DFT results

| crystal | symmetry | method | remark | result | expt. |
|---|---|---|---|---|---|
| Ba2ZnSb2 | Cmc21 | r²SCAN+rVV10 | - | phonon cut-off frequency ν_max 163 cm⁻¹; frequency of the uppermost LO branch as q → 0 163 cm⁻¹; average phonon frequency ⟨ω⟩ 94 cm⁻¹; equivalent Debye temperature for the first phonon frequency moment 180 K; width of the widest forbidden frequency range between phonon bands 0 cm⁻¹; phonon zero-point energy E_ZP 17.5 meV atom⁻¹ | - |
| CsCl-type CuPd | - | r²SCAN | - | phonon cut-off frequency ν_max 236 cm⁻¹; average phonon frequency ⟨ω⟩ 154 cm⁻¹; equivalent Debye temperature for the first phonon frequency moment 294 K; width of the widest forbidden frequency range between phonon bands 0 cm⁻¹; phonon zero-point energy E_ZP 28.5 meV atom⁻¹; constant-volume specific heat (Cv, 298 K) 0.279 J/g·K | - |
| AgAl2CuTe4 | I-42m, tetragonal | r²SCAN+rVV10 | - | phonon cut-off frequency ν_max 356 cm⁻¹; frequency of the uppermost LO branch as q → 0 356 cm⁻¹; average phonon frequency ⟨ω⟩ 151 cm⁻¹; equivalent Debye temperature for the first phonon frequency moment 291 K; width of the widest forbidden frequency range between phonon bands 92 cm⁻¹; phonon zero-point energy E_ZP 28.2 meV atom⁻¹ | - |
| Mn2SiSe4 | Pnma | r²SCAN | - | phonon cut-off frequency ν_max 455 cm⁻¹; frequency of the uppermost LO branch as q → 0 454 cm⁻¹; average phonon frequency ⟨ω⟩ 169 cm⁻¹; equivalent Debye temperature for the first phonon frequency moment 325 K; width of the widest forbidden frequency range between phonon bands 148 cm⁻¹; phonon zero-point energy E_ZP 31.5 meV atom⁻¹ | - |
| wurtzite GaSb | P6_3mc, hexagonal | r²SCAN+rVV10 | - | phonon cut-off frequency ν_max 235 cm⁻¹; frequency of the uppermost LO branch as q → 0 235 cm⁻¹; average phonon frequency ⟨ω⟩ 148 cm⁻¹; equivalent Debye temperature for the first phonon frequency moment 283 K; width of the widest forbidden frequency range between phonon bands 27 cm⁻¹; phonon zero-point energy E_ZP 27.5 meV atom⁻¹ | GaSb (F-43m): zone-centre LO phonon = 238 cm⁻¹; GaSb (sphalerite, F-43m): Debye temperature = 267 K (298 K) |
| MgCrF4 | C2/c | r²SCAN+U | - | phonon cut-off frequency ν_max 631 cm⁻¹; frequency of the uppermost LO branch as q → 0 631 cm⁻¹; average phonon frequency ⟨ω⟩ 297 cm⁻¹; equivalent Debye temperature for the first phonon frequency moment 569 K; width of the widest forbidden frequency range between phonon bands 0 cm⁻¹; phonon zero-point energy E_ZP 55.2 meV atom⁻¹ | - |
| BiGeO6Sb | P312, trigonal | r²SCAN | - | phonon cut-off frequency ν_max 709 cm⁻¹; frequency of the uppermost LO branch as q → 0 709 cm⁻¹; average phonon frequency ⟨ω⟩ 372 cm⁻¹; equivalent Debye temperature for the first phonon frequency moment 714 K; width of the widest forbidden frequency range between phonon bands 0 cm⁻¹; phonon zero-point energy E_ZP 69.2 meV atom⁻¹ | - |
| Ba3S7Sn2 | P2_1/c, monoclinic | r²SCAN+rVV10 | - | phonon cut-off frequency ν_max 416 cm⁻¹; frequency of the uppermost LO branch as q → 0 416 cm⁻¹; average phonon frequency ⟨ω⟩ 168 cm⁻¹; equivalent Debye temperature for the first phonon frequency moment 323 K; width of the widest forbidden frequency range between phonon bands 38 cm⁻¹; phonon zero-point energy E_ZP 31.3 meV atom⁻¹ | - |
| B7FMn3O13 boracite | - | r²SCAN+U | - | phonon cut-off frequency ν_max 1414 cm⁻¹; frequency of the uppermost LO branch as q → 0 1414 cm⁻¹; average phonon frequency ⟨ω⟩ 613 cm⁻¹; equivalent Debye temperature for the first phonon frequency moment 1176 K; width of the widest forbidden frequency range between phonon bands 170 cm⁻¹; phonon zero-point energy E_ZP 114.0 meV atom⁻¹ | - |
| La3O3Sn | C2/m, monoclinic | r²SCAN | has imaginary modes; may be too low, without LO-TO splitting | phonon cut-off frequency ν_max 471 cm⁻¹ | - |
| B2K3Nb3O12 | P31m, trigonal | r²SCAN | - | phonon cut-off frequency ν_max 1408 cm⁻¹; frequency of the uppermost LO branch as q → 0 1408 cm⁻¹; average phonon frequency ⟨ω⟩ 409 cm⁻¹; equivalent Debye temperature for the first phonon frequency moment 785 K; width of the widest forbidden frequency range between phonon bands 156 cm⁻¹; phonon zero-point energy E_ZP 76.1 meV atom⁻¹ | - |
| MnCu4Sn | F-43m | r²SCAN | - | phonon cut-off frequency ν_max 331 cm⁻¹; average phonon frequency ⟨ω⟩ 149 cm⁻¹; equivalent Debye temperature for the first phonon frequency moment 285 K; width of the widest forbidden frequency range between phonon bands 21 cm⁻¹; phonon zero-point energy E_ZP 27.6 meV atom⁻¹; constant-volume specific heat (Cv, 298 K) 0.333 J/g·K | - |
| BiCaNSr2 | P4/mmm, tetragonal | r²SCAN+rVV10 | - | phonon cut-off frequency ν_max 434 cm⁻¹; frequency of the uppermost LO branch as q → 0 371 cm⁻¹; average phonon frequency ⟨ω⟩ 160 cm⁻¹; equivalent Debye temperature for the first phonon frequency moment 307 K; width of the widest forbidden frequency range between phonon bands 0 cm⁻¹; phonon zero-point energy E_ZP 29.8 meV atom⁻¹ | - |
| F4NaTi | Pbcn, orthorhombic | r²SCAN+U | - | phonon cut-off frequency ν_max 683 cm⁻¹; frequency of the uppermost LO branch as q → 0 682 cm⁻¹; average phonon frequency ⟨ω⟩ 273 cm⁻¹; equivalent Debye temperature for the first phonon frequency moment 524 K; width of the widest forbidden frequency range between phonon bands 21 cm⁻¹; phonon zero-point energy E_ZP 50.8 meV atom⁻¹ | - |
| Ba2O7V2 | P-1, triclinic | r²SCAN | - | phonon cut-off frequency ν_max 974 cm⁻¹; frequency of the uppermost LO branch as q → 0 974 cm⁻¹; average phonon frequency ⟨ω⟩ 352 cm⁻¹; equivalent Debye temperature for the first phonon frequency moment 676 K; width of the widest forbidden frequency range between phonon bands 53 cm⁻¹; phonon zero-point energy E_ZP 65.5 meV atom⁻¹ | - |
| CdMgO8Pu2 | Cmmm, orthorhombic | r²SCAN | - | phonon cut-off frequency ν_max 769 cm⁻¹; frequency of the uppermost LO branch as q → 0 768 cm⁻¹; average phonon frequency ⟨ω⟩ 314 cm⁻¹; equivalent Debye temperature for the first phonon frequency moment 603 K; width of the widest forbidden frequency range between phonon bands 0 cm⁻¹; phonon zero-point energy E_ZP 58.5 meV atom⁻¹ | - |
| CuO5RhSr2 | Cmc2_1, orthorhombic | r²SCAN | may be too low, without LO-TO splitting | phonon cut-off frequency ν_max 708 cm⁻¹ | - |
| ordered Bi2Te1.5S1.5 | R3m, rhombohedral | r²SCAN+rVV10 | - | phonon cut-off frequency ν_max 239 cm⁻¹; average phonon frequency ⟨ω⟩ 112 cm⁻¹; equivalent Debye temperature for the first phonon frequency moment 214 K; width of the widest forbidden frequency range between phonon bands 0 cm⁻¹; phonon zero-point energy E_ZP 20.7 meV atom⁻¹; constant-volume specific heat (Cv, 298 K) 0.184 J/g·K | - |
| H5Mg2Rh | P4/nmm, tetragonal | r²SCAN | has imaginary modes | phonon cut-off frequency ν_max 2022 cm⁻¹ | - |
| SnTeSe4 | P2/m | r²SCAN+rVV10 | may be too low, without LO-TO splitting | phonon cut-off frequency ν_max 249 cm⁻¹ | - |
| Ag2MnSnS4 | I-42m | r²SCAN | - | phonon cut-off frequency ν_max 347 cm⁻¹; frequency of the uppermost LO branch as q → 0 343 cm⁻¹; average phonon frequency ⟨ω⟩ 174 cm⁻¹; equivalent Debye temperature for the first phonon frequency moment 334 K; width of the widest forbidden frequency range between phonon bands 35 cm⁻¹; phonon zero-point energy E_ZP 32.4 meV atom⁻¹ | - |
| C10H18N2O6Zn2 | P21/c | r²SCAN+rVV10 | - | phonon cut-off frequency ν_max 3322 cm⁻¹; frequency of the uppermost LO branch as q → 0 3320 cm⁻¹; average phonon frequency ⟨ω⟩ 1164 cm⁻¹; equivalent Debye temperature for the first phonon frequency moment 2234 K; width of the widest forbidden frequency range between phonon bands 1327 cm⁻¹; phonon zero-point energy E_ZP 216.5 meV atom⁻¹ | - |
| La3O6Sc | Cmc2_1, orthorhombic | r²SCAN | - | phonon cut-off frequency ν_max 653 cm⁻¹; frequency of the uppermost LO branch as q → 0 647 cm⁻¹; average phonon frequency ⟨ω⟩ 284 cm⁻¹; equivalent Debye temperature for the first phonon frequency moment 546 K; width of the widest forbidden frequency range between phonon bands 22 cm⁻¹; phonon zero-point energy E_ZP 52.9 meV atom⁻¹ | - |
| Ba3In2MoO9 | Immm | r²SCAN | - | phonon cut-off frequency ν_max 800 cm⁻¹; average phonon frequency ⟨ω⟩ 283 cm⁻¹; equivalent Debye temperature for the first phonon frequency moment 543 K; width of the widest forbidden frequency range between phonon bands 46 cm⁻¹; phonon zero-point energy E_ZP 52.7 meV atom⁻¹; constant-volume specific heat (Cv, 298 K) 0.352 J/g·K | - |